DFT results

## Rb2LiVI6 [C2/m]
r2SCAN+U+rVV10 results
principal component of the electric field gradient at the rubidium site: -1.29 ×10²¹ V/m²
η of the EFG at Rb: 0.54
unsigned quadrupole coupling constant (QCC) of Rb: 4.16 MHz
highest-frequency Rb NQR line: 2.18 MHz
principal component of the electric field gradient at the lithium site: -0.036 ×10²¹ V/m²
η of the EFG at Li: 0.01

## alpha-quartz-type BPO4
DFT-r2SCAN results
formation energy relative to the convex hull: 27 meV atom⁻¹
atomisation energy per atom: 5.94 eV per atom
ρ: 3.05 g/cm³
measured: density = 3.05 g/cm³ (high-pressure trigonal, quartz form, experimental density)

## RbRuCl6 [R-3m]
DFT-r2SCAN results
maximum spin magnetic moment on a single atom: 1.898 μB

## CoIn3 [P42/mnm]
DFT-r2SCAN results
shortest Co–In bond length: 2.58 Å